First-principles data

tungsten triselenide in P6/mmm, No. 191 by GGA-PBEsol -> volume of the conventional unit cell (Z = 3) 381.2 Å³
Pb4ScSb3O13 in R3m by r²SCAN -> volume of the unit cell (hexagonal axes) 889.6 Å³, number of formula units Z 3, volume per atom 14.12 Å³
Pd9Te in Cmmm, No. 65 by r²SCAN -> unit cell volume (Z = 2) 311.4 Å³
YZrZnCd in I4/mmm, No. 139 by r²SCAN -> conventional cell volume (Z = 4) 353.1 Å³
palmierite-type Ba3Nb2O8 by GGA-PBEsol -> conventional cell volume (hexagonal axes) 667.2 Å³, number of atoms in the cell 39
SrCaCuH6 in P4/nmm by GGA-PBEsol -> volume of the conventional unit cell 182.7 Å³, number of formula units Z 2
Ce4Tc7Ge6 in Im-3m, No. 229 by r²SCAN -> volume of the unit cell 604.2 Å³, number of atoms in the cell 34, volume per atom 17.77 Å³
PbSn5S6 in C2/m, No. 12 by r²SCAN -> cell volume V (24 atoms) 596.1 Å³, volume per atom 24.84 Å³
Ag2ScSbO5 in P3, No. 143 by r²SCAN+rVV10 -> volume of the conventional unit cell 740.3 Å³, number of atoms in the cell 54
cubic strontium disilicide by MACE-MPA-0 (machine-learned potential) -> unit cell volume 279.3 Å³, number of atoms in the cell 12, volume per atom 23.27 Å³
TiW5Al2 in P-4m2, No. 115 by HSE -> cell volume V (Z = 1) 122.6 Å³
argyrodite Li6O(PO4)Cl by r²SCAN -> unit-cell volume (52 atoms) 552.8 Å³, volume per atom 10.63 Å³
YInSc8Ga2N12 in C2/m, No. 12 by PET-OMat-S (machine-learned potential) -> cell volume V (Z = 2) 562.6 Å³
Cd2Zn2S3Se in Cmm2, No. 35 by PET-OMAD-S (machine-learned potential) -> unit cell volume 361.8 Å³, number of formula units Z 2
Mg8InTe6Se3 in P1, No. 1 by HSEsol -> unit cell volume 1112 Å³, number of formula units Z 2
calcium monoaluminate in P21/m, No. 11 by HSE -> cell volume V 144.7 Å³, number of atoms in the cell 14, volume per atom 10.33 Å³
NaGdTi2O6 in I-42m, No. 121 by SevenNet-0 (machine-learned potential) -> volume of the unit cell (Z = 2) 228.0 Å³
In6S2OSe6 in Imm2, No. 44 by SevenNet-0 (machine-learned potential) -> volume of the conventional unit cell (Z = 2) 887.4 Å³
Al2NP in R3m, No. 160 by MACE-MPA-0 (machine-learned potential) -> unit cell volume (hexagonal axes, 12 atoms) 181.9 Å³
LaAuO2 in P2/c, No. 13 by r²SCAN -> cell volume (8 atoms) 146.2 Å³
HfTi2C in Cmmm, No. 65 by r²SCAN+SOC -> cell volume 124.8 Å³, number of atoms in the cell 8
NaAlSe2 in P-3m1, No. 164 by PBEsol+D3(BJ) -> cell volume 80.70 Å³, number of atoms in the cell 4
anatase-type tin(IV) oxide in I41/amd, No. 141 by PET-OMat-S (machine-learned potential) -> cell volume (12 atoms) 170.4 Å³
ordered TiTa0.5Nb0.5Si4 in Pm, No. 6 by r²SCAN -> unit cell volume (12 atoms) 174.4 Å³
Nb6CN2 in P-31m, No. 162 by GGA-PBE -> unit-cell volume 123.4 Å³, number of atoms in the cell 9
GdPt2Si in Pnma, No. 62 by PBE+U -> volume of the conventional unit cell (16 atoms) 289.1 Å³
BaNiRhZn in R3m, No. 160 by r²SCAN -> volume of the conventional unit cell (hexagonal axes, 12 atoms) 265.4 Å³
BaTeSeS in Pmm2 by PET-OMAD-S (machine-learned potential) -> volume of the conventional unit cell 115.4 Å³, number of formula units Z 1, volume per atom 28.84 Å³
Na in P63/mmc by r²SCAN -> cell volume V 73.36 Å³, number of atoms in the cell 2, volume per atom 36.68 Å³
ordered Mg2Sn0.5Si0.5O4 in F-43m, No. 216 by r²SCAN -> unit-cell volume 579.7 Å³, number of atoms in the cell 56, volume per atom 10.35 Å³
barium hexathiodiphosphate(IV) in P-1, No. 2 by r²SCAN+rVV10 -> unit cell volume 250.7 Å³, number of atoms in the cell 10
NiO2 in R-3m by PET-OMat-S+D3(BJ) (machine-learned potential) -> unit cell volume (hexagonal axes, Z = 3) 95.17 Å³